Simulation summary

r²SCAN predicts that SrCu₂O₂ in #141 (-1% equibiaxial strain in (100)) has a hole effective mass (harmonic mean over directions) of 0.786 m₀, an energy relative to the unstrained structure of 1.930 meV per atom and a direction-averaged in-plane stress σip (positive for tension) of -1.914 GPa.
GGA-PBEsol predicts that brannerite-type ZnV2O6 in C2/m (-1.5% biaxial strain in the (010) plane) has a hole effective mass (harmonic mean over directions) of 1.175 m₀, an energy relative to the unstrained structure of 2.355 meV per atom and a direction-averaged in-plane stress σip (positive for tension) of -2.195 GPa.
LAK predicts that Y3InS6 in Cmc21 (-2.25% uniaxial strain along [100]) has a hole effective mass (harmonic mean over directions) of 0.659 m₀.
GGA-PBEsol gives ordered Rb₀.₅K₀.₅PF₄ in #5 (remark: doubtful) a hole effective mass (harmonic mean over directions) of 6.148 m₀.
AM05 gives Rb3KCu2P2 in Pm (remark: doubtful) a hole effective mass (harmonic mean over directions) of 1.885 m₀.
r²SCAN predicts that CsSr₂SbO in #123 (remark: doubtful: the gap is so narrow that the bands may be inverted) has a hole effective mass (harmonic mean over directions) of 0.240 m₀.
PBEsol+D3(BJ) predicts that Cd5BeS3Se3 in P3m1 has a hole effective mass (harmonic mean over directions) of 0.298 m₀.
TASK gives NiCl₂ in #186 (remark: doubtful) a hole effective mass (harmonic mean over directions) of 1.289 m₀.
r²SCAN predicts that CdSr₂MoO₅ in #71 (remark: doubtful) has a hole effective mass (harmonic mean over directions) of 0.864 m₀.
GGA-PBEsol predicts that Ca₂Ga₂O₅ in #46 (remark: doubtful) has a hole effective mass (harmonic mean over directions) of 1.020 m₀.
PBEsol+D3 gives Ga2AlBN4 in P-42m a hole effective mass (harmonic mean over directions) of 0.602 m₀, a Hill-averaged shear modulus GH of 136.5 GPa, an E_VRH of 344.2 GPa, a c11 of 365.2 GPa and a c12 of 174.8 GPa.
rev-vdW-DF2 gives LaSnTe₃ in #162 a hole effective mass (harmonic mean over directions) of 0.493 m₀.
GGA-PBEsol gives Li₂BeSi in #216 a hole effective mass (harmonic mean over directions) of 0.106 m₀, a Hill-averaged shear modulus GH of 66.24 GPa, an E_VRH of 149.3 GPa, a c11 of 134.0 GPa and a c12 of 33.06 GPa.
r²SCAN predicts that MgPb₄SSe₄ in #87 (+0.5% equibiaxial strain in (001)) has a hole effective mass (harmonic mean over directions) of 0.229 m₀.
optB88-vdW predicts that K₂LiIrCl₆ in #87 has a hole effective mass (harmonic mean over directions) of 3.364 m₀.
LDA gives ordered MoS₁.₇₅Se₀.₂₅ in #8 a hole effective mass (harmonic mean over directions) of 0.785 m₀.
In experiments on CdS (P63mc), the hole mass is 0.8 m_e (300 K). r2SCAN+rVV10 gives CdS in #156 a hole effective mass (harmonic mean over directions) of 0.368 m₀.
r²SCAN predicts that ordered In₀.₈Ga₀.₂P₀.₂As₀.₈ in #44 (remark: doubtful: the gap is so narrow that the bands may be inverted) has a hole effective mass (harmonic mean over directions) of 0.061 m₀.
GGA-PBEsol gives BaIn₂S₂Se₂ in #66 a hole effective mass (harmonic mean over directions) of 0.631 m₀, a Hill-averaged shear modulus GH of 16.63 GPa, an E_VRH of 42.25 GPa, a VRH Poisson's ratio of 0.270 and a polycrystalline P-wave velocity of 3.311 km/s.
r²SCAN predicts that Cu₂HPSe₄ in #1 has a hole effective mass (harmonic mean over directions) of 0.285 m₀.
LDA predicts that Li₂InScSSe₃ in #1 has a hole effective mass (harmonic mean over directions) of 1.078 m₀.
TASK gives NaHgSe in C2/m a hole effective mass (harmonic mean over directions) of 0.591 m₀.
r²SCAN gives SiP₂O₆F₂ in #147 a hole effective mass (harmonic mean over directions) of 2.622 m₀.
GGA-PBEsol predicts that Rb₂HfCl₄Br₂ in #139 (remark: doubtful) has a hole effective mass (harmonic mean over directions) of 1.311 m₀.
TM gives MgZnSi2As4 in I-4 a hole effective mass (harmonic mean over directions) of 0.217 m₀.
r2SCAN+D3(BJ) gives C₇H₆Bi₂ in #4 (remark: doubtful) a hole effective mass (harmonic mean over directions) of 2.417 m₀.
r²SCAN predicts that Ag₂CuPS₄ in #121 has a hole effective mass (harmonic mean over directions) of 1.128 m₀ and a median photon energy of the optical transitions of 4.996 eV.
MS-PBEl gives KLa₂F₇ in #65 (remark: doubtful) a hole effective mass (harmonic mean over directions) of 3.939 m₀.
r²SCAN gives ordered ScTa₀.₅Nb₀.₅O₄ in #30 (at p = 16 GPa) (remark: doubtful) a hole effective mass (harmonic mean over directions) of 0.903 m₀.
r²SCAN predicts that In₂Al₅As₇ in #160 has a hole effective mass (harmonic mean over directions) of 0.241 m₀.
LDA gives C₇H₅IO₂ in #4 a hole effective mass (harmonic mean over directions) of 2.130 m₀.
GGA-PBEsol predicts that ordered Ga₀.₂Al₀.₈As in #119 ([110] axis strained uniaxially by -1%) has a hole effective mass (harmonic mean over directions) of 0.222 m₀, an energy relative to the unstrained structure of 0.528 meV per atom and a uniaxial stress σ (positive in tension) of -0.711 GPa.